First-principles data

With PET-OMat-S (machine-learned potential), we obtain for Y2Sc3In2N7 in R3m a shear modulus (Hill average) of 100.7 GPa, a Young's modulus (Hill average) of 252.1 GPa, an elastic constant C11 of 329.4 GPa, an elastic constant C12 of 101.5 GPa, an elastic constant C13 of 84.62 GPa and an elastic constant C33 of 323.2 GPa.

With PET-OMat-S+D3(BJ) (machine-learned potential), we obtain for cubic C6N4 (tetracyanoethylene) in Pm-3m a shear modulus (Hill average) of 319.7 GPa, a Young's modulus (Hill average) of 745.9 GPa, an energy relative to the P21/c structure of -284.9 meV/atom, a Poisson's ratio (Hill average) of 0.167, a longitudinal speed of sound in a polycrystal of 15.67 km/s and a transverse speed of sound in a polycrystal of 9.912 km/s.

With SevenNet-0 (machine-learned potential), we obtain for tetragonal LaYO2H2 in P-4m2 (superlattice with 1/1 periodicity) a shear modulus (Hill average) of 53.52 GPa, a Young's modulus (Hill average) of 139.9 GPa, a Poisson's ratio (Hill average) of 0.308, a longitudinal speed of sound in a polycrystal of 6.037 km/s, a transverse speed of sound in a polycrystal of 3.183 km/s and an elastic Debye temperature of 442.6 K.

With SevenNet-l3i5+D3(BJ) (machine-learned potential), we obtain for Rb2LaInO4 in P2/m a shear modulus (Hill average) of 37.17 GPa, a Young's modulus (Hill average) of 95.88 GPa, a Poisson's ratio (Hill average) of 0.290, a longitudinal speed of sound in a polycrystal of 4.667 km/s, a transverse speed of sound in a polycrystal of 2.540 km/s and an elastic Debye temperature of 324.3 K.

Calculations on orthorhombic TaHf2Cr4Mo in Pmmm with MACE-MPA-0 (machine-learned potential) yield a shear modulus (Hill average) of 57.92 GPa, a Young's modulus (Hill average) of 153.8 GPa, a Poisson's ratio (Hill average) of 0.327, a longitudinal speed of sound in a polycrystal of 4.467 km/s, a transverse speed of sound in a polycrystal of 2.264 km/s and an elastic Debye temperature of 303.2 K.

Calculations on hexagonal TiPdGe in P6_3/mmc with PBEsol yield a shear modulus (Hill average) of 55.52 GPa, a Young's modulus (Hill average) of 149.7 GPa, an elastic constant C11 of 288.2 GPa, an elastic constant C12 of 150.2 GPa, an elastic constant C13 of 107.4 GPa and an elastic constant C33 of 207.8 GPa.

With SevenNet-l3i5 (machine-learned potential), we obtain for monoclinic LuNbSe4 in C2/c a shear modulus (Hill average) of 17.14 GPa, a Young's modulus (Hill average) of 46.79 GPa, a Poisson's ratio (Hill average) of 0.365, a longitudinal speed of sound in a polycrystal of 3.491 km/s, a transverse speed of sound in a polycrystal of 1.611 km/s and an elastic Debye temperature of 186.2 K.

With PET-OMat-S (machine-learned potential), we obtain for tetragonal Hf2RuCu in P4/mmm a shear modulus (Hill average) of 61.70 GPa, a Young's modulus (Hill average) of 163.3 GPa, an elastic constant C11 of 251.6 GPa, an elastic constant C12 of 105.0 GPa, an elastic constant C13 of 120.6 GPa and an elastic constant C33 of 199.2 GPa.

Calculations on Ca4N2HI in R-3m with PET-MAD-S 1.6+D3(BJ) (machine-learned potential) yield a shear modulus (Hill average) of 40.50 GPa, a Young's modulus (Hill average) of 96.72 GPa, an elastic constant C11 of 135.3 GPa, an elastic constant C12 of 34.64 GPa, an elastic constant C13 of 22.83 GPa and an elastic constant C33 of 69.95 GPa.

With PBEsol, we obtain for orthorhombic ordered Mg0.25Hg0.75S0.5Se0.5 in Fmm2 a shear modulus (Hill average) of 14.70 GPa, a Young's modulus (Hill average) of 40.42 GPa, a Poisson's ratio (Hill average) of 0.375, a longitudinal speed of sound in a polycrystal of 3.316 km/s, a transverse speed of sound in a polycrystal of 1.482 km/s and an elastic Debye temperature of 167.3 K.

With PET-OMat-S (machine-learned potential), we obtain for rhombohedral ordered In0.2Al0.8As0.8Sb0.2 in R3m a shear modulus (Hill average) of 32.65 GPa, a Young's modulus (Hill average) of 82.40 GPa, an elastic constant C11 of 105.4 GPa, an elastic constant C12 of 35.03 GPa, an elastic constant C13 of 29.56 GPa and an elastic constant C33 of 120.0 GPa.

Calculations on MgZrAg in P4/nmm with MACE-MPA-0 (machine-learned potential) yield a shear modulus (Hill average) of 29.38 GPa, a Young's modulus (Hill average) of 76.93 GPa, an elastic constant C11 of 110.8 GPa, an elastic constant C12 of 48.98 GPa, an elastic constant C13 of 58.70 GPa and an elastic constant C33 of 67.99 GPa.

Calculations on monoclinic Ta4CN3 in P2/m with MACE-MPA-0 (machine-learned potential) yield a shear modulus (Hill average) of 161.6 GPa, a Young's modulus (Hill average) of 414.8 GPa, a Poisson's ratio (Hill average) of 0.283, a longitudinal speed of sound in a polycrystal of 5.989 km/s, a transverse speed of sound in a polycrystal of 3.293 km/s and an elastic Debye temperature of 493.9 K.

With MACE-MPA-0 (machine-learned potential), we obtain for Au3Cu in Pmmn a shear modulus (Hill average) of 22.18 GPa, a Young's modulus (Hill average) of 63.14 GPa, an energy relative to the Pm-3m structure of 6.92 meV/atom, a Poisson's ratio (Hill average) of 0.423, a longitudinal speed of sound in a polycrystal of 3.211 km/s and a transverse speed of sound in a polycrystal of 1.170 km/s.

Calculations on trigonal AcCuTeO6 in P312 with PBEsol yield a shear modulus (Hill average) of 49.34 GPa, a Young's modulus (Hill average) of 131.2 GPa, an elastic constant C11 of 212.0 GPa, an elastic constant C12 of 107.4 GPa, an elastic constant C13 of 88.96 GPa and an elastic constant C33 of 173.6 GPa.

Calculations on monoclinic ordered Ba0.5Sr0.5PbTe2 in P2/m with PET-MAD-S 1.6 (machine-learned potential) yield a shear modulus (Hill average) of 20.73 GPa, a Young's modulus (Hill average) of 52.13 GPa, a Poisson's ratio (Hill average) of 0.258, a longitudinal speed of sound in a polycrystal of 3.163 km/s, a transverse speed of sound in a polycrystal of 1.807 km/s and an elastic Debye temperature of 178.4 K.

Calculations on trigonal Tl2Te (thallium(I) telluride) in P-3m1 with PBEsol yield a shear modulus (Hill average) of 11.50 GPa, a Young's modulus (Hill average) of 29.52 GPa, an elastic constant C11 of 45.37 GPa, an elastic constant C12 of 15.30 GPa, an elastic constant C13 of 18.44 GPa and an elastic constant C33 of 22.22 GPa.

Calculations on trigonal SiBiTe3 in P-31m with BEEF-vdW yield a shear modulus (Hill average) of 6.75 GPa, a Young's modulus (Hill average) of 16.85 GPa, an elastic constant C11 of 46.95 GPa, an elastic constant C12 of 15.41 GPa, an elastic constant C13 of 2.97 GPa and an elastic constant C33 of 6.79 GPa.

Calculations on K2YInO4 in P2/m with SevenNet-0 (machine-learned potential) yield a shear modulus (Hill average) of 42.20 GPa, a Young's modulus (Hill average) of 108.2 GPa, a Poisson's ratio (Hill average) of 0.282, a longitudinal speed of sound in a polycrystal of 5.546 km/s, a transverse speed of sound in a polycrystal of 3.054 km/s and an elastic Debye temperature of 403.3 K.

With PET-OMat-S (machine-learned potential), we obtain for tetragonal ordered NbCo2Al0.5Ga0.5 in I-4m2 a shear modulus (Hill average) of 68.22 GPa, a Young's modulus (Hill average) of 182.1 GPa, a highest zone-centre vibration of the computed cell of 343.3 cm⁻¹, an energy relative to the P4/mmm order with 100% unlike pairs of 115.2 meV/atom, a Poisson's ratio (Hill average) of 0.335 and a longitudinal speed of sound in a polycrystal of 5.792 km/s.

With SevenNet-l3i5 (machine-learned potential), we obtain for tetragonal Ta3Nb2Ag in P4/mmm (remark: doubtful: it relaxed to a cell whose proportions differ from the given one's by over 8%) a shear modulus (Hill average) of 31.68 GPa, a Young's modulus (Hill average) of 89.87 GPa, an elastic constant C11 of 222.1 GPa, an elastic constant C12 of 166.3 GPa, an elastic constant C13 of 171.7 GPa and an elastic constant C33 of 194.8 GPa.

With PET-OMat-S (machine-learned potential), we obtain for tetragonal Ta8V in I4/mmm a shear modulus (Hill average) of 35.21 GPa, a Young's modulus (Hill average) of 99.35 GPa, an elastic constant C11 of 232.6 GPa, an elastic constant C12 of 163.2 GPa, an elastic constant C13 of 162.0 GPa and an elastic constant C33 of 234.0 GPa.

With SevenNet-l3i5 (machine-learned potential), we obtain for orthorhombic NiIr2Cu3 in Pmmm a shear modulus (Hill average) of 64.70 GPa, a Young's modulus (Hill average) of 173.8 GPa, a Poisson's ratio (Hill average) of 0.344, a longitudinal speed of sound in a polycrystal of 4.462 km/s, a transverse speed of sound in a polycrystal of 2.179 km/s and an elastic Debye temperature of 310.9 K.

With rVV10+SOC, we obtain for orthorhombic ordered Cs0.5Rb0.5Li2As0.5P0.5 in Pmm2 a shear modulus (Hill average) of 12.02 GPa, a Young's modulus (Hill average) of 30.29 GPa, a highest zone-centre vibration of the computed cell of 445.5 cm⁻¹, an energy of mixing from CsRbLi4As2 and CsRbLi4P2 in the Pmm2 structure of 2.369 meV/atom, a Poisson's ratio (Hill average) of 0.260 and a longitudinal speed of sound in a polycrystal of 3.572 km/s.

Calculations on monoclinic Ca2CN2I2 in C2/m with PBEsol yield a shear modulus (Hill average) of 8.80 GPa, a Young's modulus (Hill average) of 22.26 GPa, a Poisson's ratio (Hill average) of 0.265, a longitudinal speed of sound in a polycrystal of 2.799 km/s and a transverse speed of sound in a polycrystal of 1.582 km/s.

Calculations on La2AgAu in R3m with PET-MAD-S 1.6 (machine-learned potential) yield a shear modulus (Hill average) of 16.15 GPa, a Young's modulus (Hill average) of 44.26 GPa, an elastic constant C11 of 73.21 GPa, an elastic constant C12 of 47.58 GPa, an elastic constant C13 of 48.40 GPa and an elastic constant C33 of 77.50 GPa.

Calculations on trigonal ordered Hf0.5Zr0.5N in P321 with PET-OMat-S (machine-learned potential) yield a shear modulus (Hill average) of 113.2 GPa, a Young's modulus (Hill average) of 289.3 GPa, a highest zone-centre vibration of the computed cell of 660.5 cm⁻¹, an energy of mixing from ZrN and HfN in the P-62m structure of 3.051 meV/atom, a Poisson's ratio (Hill average) of 0.277 and a longitudinal speed of sound in a polycrystal of 6.215 km/s.

With PET-OMat-S (machine-learned potential), we obtain for tetragonal Rb2CaBr4 in I4/mmm a shear modulus (Hill average) of 6.97 GPa, a Young's modulus (Hill average) of 18.09 GPa, an elastic constant C11 of 32.61 GPa, an elastic constant C12 of 4.64 GPa, an elastic constant C13 of 7.77 GPa and an elastic constant C33 of 28.24 GPa.

With HSE06+D3(BJ), we obtain for monoclinic ordered Zr0.5Ti0.5MoS4 in Cm a shear modulus (Hill average) of 37.09 GPa, a Young's modulus (Hill average) of 91.95 GPa, a highest zone-centre vibration of the computed cell of 430.6 cm⁻¹, an energy of mixing from TiMoS4 and ZrMoS4 in the Pm structure of 7.822 meV/atom and a Poisson's ratio (Hill average) of 0.239.

Calculations on monoclinic MgLu2TiO6 in P2_1/c with SevenNet-l3i5 (machine-learned potential) yield a shear modulus (Hill average) of 82.86 GPa, a Young's modulus (Hill average) of 213.1 GPa, a Poisson's ratio (Hill average) of 0.286, a longitudinal speed of sound in a polycrystal of 5.980 km/s, a transverse speed of sound in a polycrystal of 3.273 km/s and an elastic Debye temperature of 486.8 K.

With PET-OMat-S (machine-learned potential), we obtain for tetragonal ordered Cd0.25Hg0.75Se in I-42m a shear modulus (Hill average) of 14.69 GPa, a Young's modulus (Hill average) of 39.40 GPa, an elastic constant C11 of 52.13 GPa, an elastic constant C12 of 36.06 GPa, an elastic constant C13 of 35.91 GPa and an elastic constant C33 of 52.08 GPa.

Calculations on monoclinic Sr2Ta2O7 (strontium pyrotantalate) in C2/m with PET-OMAD-S (machine-learned potential) yield a shear modulus (Hill average) of 24.49 GPa, a Young's modulus (Hill average) of 67.21 GPa, a Poisson's ratio (Hill average) of 0.372, a longitudinal speed of sound in a polycrystal of 4.649 km/s, a transverse speed of sound in a polycrystal of 2.098 km/s and an elastic Debye temperature of 270.7 K.